Calculations on HfSiAs in P4/nmm with r2SCAN yield a permittivity at 633 nm (ε1) of 8.4 and a permittivity at 633 nm (ε2) of 13. Calculations on antiperovskite Pr3AlC with r2SCAN yield a permittivity at 633 nm (ε1) of 8.9 and a permittivity at 633 nm (ε2) of 21. With r2SCAN, we obtain for NdCoAsO in P4/nmm a permittivity at 633 nm (ε1) of 2.6 and a permittivity at 633 nm (ε2) of 9.5. Calculations on V2CrMn in F-43m with r2SCAN yield a permittivity at 633 nm (ε1) of 11 and a permittivity at 633 nm (ε2) of 27. Calculations on Sr2PdZn7 in P-4m2 with r2SCAN yield a permittivity at 633 nm (ε1) of -16 and a permittivity at 633 nm (ε2) of 12. Calculations on YSc2Ag in Pnma with r2SCAN yield a permittivity at 633 nm (ε1) of -4.0 and a permittivity at 633 nm (ε2) of 18. Calculations on Pt5In in C2/m with r2SCAN yield a permittivity at 633 nm (ε1) of -14 and a permittivity at 633 nm (ε2) of 20. With r2SCAN, we obtain for W2GaSi3 in P4mm a permittivity at 633 nm (ε1) of 17 and a permittivity at 633 nm (ε2) of 7.9. With r2SCAN, we obtain for Mg3IrGa in Pmmn a permittivity at 633 nm (ε1) of -0.26 and a permittivity at 633 nm (ε2) of 18. With r2SCAN, we obtain for Ni5GaB in P4/mmm a permittivity at 633 nm (ε1) of -7.4 and a permittivity at 633 nm (ε2) of 27. With r2SCAN, we obtain for LaZnIn3 in I-4m2 a permittivity at 633 nm (ε1) of -3.0 and a permittivity at 633 nm (ε2) of 30. Calculations on CaRhZnSi2 in I-4m2 with r2SCAN yield a permittivity at 633 nm (ε1) of -2.0 and a permittivity at 633 nm (ε2) of 7.9. With r2SCAN, we obtain for Au5Zn in Cmmm a permittivity at 633 nm (ε1) of -14 and a permittivity at 633 nm (ε2) of 5.7. Calculations on Ag4Si in P-42_1c with r2SCAN yield a permittivity at 633 nm (ε1) of -0.34 and a permittivity at 633 nm (ε2) of 36. With r²SCAN+rVV10, we obtain for La8PTe4S3 in R-3m a permittivity at 633 nm (ε1) of 0.43 and a permittivity at 633 nm (ε2) of 2.6. With r2SCAN, we obtain for BaCa5Zn6 in Cmmm a permittivity at 633 nm (ε1) of -5.1 and a permittivity at 633 nm (ε2) of 11. With r2SCAN, we obtain for InSn5 in Cmmm a permittivity at 633 nm (ε1) of -39 and a permittivity at 633 nm (ε2) of 30. Calculations on Y2Zn3Ga in Pmm2 with r2SCAN yield a permittivity at 633 nm (ε1) of -5.8 and a permittivity at 633 nm (ε2) of 10. With r2SCAN, we obtain for Hf2ZrGe in Cmcm a permittivity at 633 nm (ε1) of -0.48 and a permittivity at 633 nm (ε2) of 24. With r2SCAN, we obtain for Sc3Pd4Ga in P4/mmm a permittivity at 633 nm (ε1) of -4.3 and a permittivity at 633 nm (ε2) of 5.5. Calculations on CoPt3 in Pmmm with r2SCAN yield a permittivity at 633 nm (ε1) of -16 and a permittivity at 633 nm (ε2) of 28. With r2SCAN, we obtain for Y5MgGa4 in P4/mmm a permittivity at 633 nm (ε1) of -3.7 and a permittivity at 633 nm (ε2) of 28. Calculations on ScPt2In7 in I4/mmm with r2SCAN yield a permittivity at 633 nm (ε1) of -4.7 and a permittivity at 633 nm (ε2) of 21. With r2SCAN, we obtain for Ca2MgIn3 in Fmmm a permittivity at 633 nm (ε1) of -9.2 and a permittivity at 633 nm (ε2) of 22. With r2SCAN, we obtain for SmCo2B2 in I4/mmm a permittivity at 633 nm (ε1) of 1.9 and a permittivity at 633 nm (ε2) of 17. Calculations on YNi2Si3 in I4/mmm with r2SCAN yield a permittivity at 633 nm (ε1) of -2.1 and a permittivity at 633 nm (ε2) of 13. With r²SCAN+rVV10, we obtain for TlAgI3 in P21/m a permittivity at 633 nm (ε1) of 2.0 and a permittivity at 633 nm (ε2) of 1.2. Calculations on HfZrRhCu in Amm2 with r2SCAN yield a permittivity at 633 nm (ε1) of -2.4 and a permittivity at 633 nm (ε2) of 18. With r²SCAN+rVV10, we obtain for Ga2GeSb in I-42d a permittivity at 633 nm (ε1) of 2.5 and a permittivity at 633 nm (ε2) of 3.1. Calculations on Sr2Cu4Ge3Si in P-4m2 with r2SCAN yield a permittivity at 633 nm (ε1) of -8.8 and a permittivity at 633 nm (ε2) of 8.7. Calculations on Sc2MgGa in Fm-3m with r2SCAN yield a permittivity at 633 nm (ε1) of -4.9 and a permittivity at 633 nm (ε2) of 22. With r2SCAN, we obtain for Ca2NiPd3Ge4 in P-4m2 a permittivity at 633 nm (ε1) of -10 and a permittivity at 633 nm (ε2) of 10.